Computed values

crystal  symmetry  method  result
Li<sub>6</sub>Sn<sub>2</sub>O<sub>7</sub>  P-1  r2SCAN  avg. Bader vol. (Li) 3.2 Å³; avg. Bader vol. (Sn) 9.7 Å³; avg. Bader vol. (O) 16.2 Å³
ZrRhPdZn  I-4m2  r2SCAN  avg. Bader vol. (Zr) 12.6 Å³; avg. Bader vol. (Rh) 19.0 Å³; avg. Bader vol. (Pd) 18.3 Å³; avg. Bader vol. (Zn) 12.9 Å³